Computed values

Q: What does r2SCAN with HSE06 band edges give for Si_P in RuAsP [Pmn2_1]?
A: The transition level above valence band (0/-1) is 0.01 eV and the transition level below conduction band (0/-1) is 0.99 eV.